RbMg4Sb3 in R-3m, neutral vacant Rb site, supercell size: 32 atoms, reference: pure elements by DFT (LDA) => formation energy 2.63 eV
VHgBr4 in C2/m by DFT (LDA) (remark: not the ground state) => density of states within about 0.2 eV of the Fermi level 0.624 states/eV per atom, spin polarisation near the Fermi level 81.18 %, largest spin moment on one atom 2.446 μB
ullmannite-type PdSbS by PBEsol + SOC => plasma energy 2.6 eV, root mean square Fermi speed 0.32 ×10⁶ m/s, states of both spins at Fermi level 0.50 per eV per atom, electron phonon coupling lambda 0.40, transport electron phonon coupling 0.39, phonon energy below which half of the transport coupling lies 17 meV
Y2ZrIr4Ge3 in P-4m2 by DFT-r2SCAN => states at Fermi level with spin-orbit coupling 0.39 per eV per atom
K2AgBi (110) in Cmcm, terminated by K over Bi, from the bulk band edges by DFT-HSE06 => surface ionization energy 2.96 eV
TiNbMoIr in F-43m by DFT-r2SCAN => lowest optical phonon at the zone centre (negative if imaginary) 181.2 cm⁻¹
Cs5RbIn2Bi2As2 in C2/m, temperature: 300 by Boltzmann equation in PET-MAD, on a structure that the potential relaxed and DFT didn't => mean lattice thermal conductivity at 300 K by the Boltzmann equation in a learned potential 0.24 W/(m K), lattice thermal conductivity in its best direction at 300 K by the Boltzmann equation in a learned potential 0.33 W/(m K), lattice thermal conductivity in its worst direction at 300 K by the Boltzmann equation in a learned potential 0.16 W/(m K), ratio of the best direction's lattice thermal conductivity to the worst's at 300 K by the Boltzmann equation in a learned potential 2.10, mean lattice thermal conductivity with one isotope of each element at 300 K by the Boltzmann equation in a learned potential 0.24 W/(m K), mean width of the phonons, as a share of their frequency, at 300 K by the Boltzmann equation in a learned potential 5.28 %
MnV2O5 in Cmcm by r2SCAN+U => hole mass (along c) 5.1 m_e, hole mass (along b) 5.5 m_e, hole mass (along a) 6.8 m_e
KCuMnCl6 in C2 by DFT-HSE06 => calculated least direct gap 2.18 eV
scheelite-type yttrium orthovanadate in I4_1/a, Cl-for-O substitution by r2SCAN with HSE06 band edges (remark: further charges may be stable) => emission width at 300 K (hole capture at charge 0) 0.64 eV
Rb6O2Se in P31m, at a temperature of 300 K by r2SCAN+rVV10 => lattice thermal conductivity 0.73 W/(m K), isotopically pure lattice thermal conductivity 0.73 W/(m K), lattice thermal conductivity in 100 nm grains 0.62 W/(m K), lattice thermal diffusivity 0.55 mm²/s, isochoric heat capacity 1.33 MJ/(m³ K), heat capacity weighted anharmonic linewidth percent of frequency 7.3
amorphous B41Si32P27 oxide by DFT-r2SCAN (remark: a learned potential made the glass) => static dielectric constant 3.989
Sc2V4O9 in P2/c by r2SCAN+U => mean phonon frequency (Sc) 282 cm-1, mean phonon frequency (V) 284 cm-1, mean phonon frequency (O) 437 cm-1
BaMn(AsO4)2 in C2/m, at 600 K by r2SCAN+U => median speed (heat carriers along the worst direction) 1.8 km/s, median lifetime (heat carriers along the worst direction) 1.7 ps
CoSc5S4 in I4/m by DFT-r2SCAN => formation energy -1.67 eV per atom
Mg3WP4 in P-1 by r2SCAN+rVV10 => volume 20.0 Å³ per atom
CoGa4Al (112) in I4/mcm, spin polarization neglected by DFT-PBEsol => surface energy 1.18 J/m²
Sr2Mg3Au4Al in P-4m2 by DFT-r2SCAN => states at the Fermi level per eV per atom of its element (Sr 4d) 0.62, states at the Fermi level per eV per atom of its element (Au 5d) 0.051, states at the Fermi level per eV per atom of its element (Al 3p) 0.77
Ba2MgIn2 in C2/m by DFT-r2SCAN => resistivity times mean free path along worst axis 48.8 ×10⁻¹⁶ Ω m²
SrAgScTe3 in P2_1/m by r2SCAN+rVV10 => formation energy -1.31 eV per atom
Rh5SnAs in P4/mmm by DFT-r2SCAN => width of hyperbolic range 0.00 eV, mean interband ε2 from 800 to 2500 nm 48
Nb4In2CN in P-3m1 by DFT-r2SCAN => formation energy -0.60 eV per atom
amorphous B75H25 at 1.286 g/cm³ by r2SCAN+rVV10 (remark: a learned potential made the glass) => Cahill-Pohl minimum thermal conductivity at 300 K 1.5 W/(m K), Cahill-Pohl minimum thermal conductivity at high temperature 2.0 W/(m K), longitudinal speed of sound 7.74 km/s, transverse speed of sound 4.92 km/s
Pt4SnGe3Se4 in P1 by DFT-r2SCAN => electron effective mass 0.17 electron masses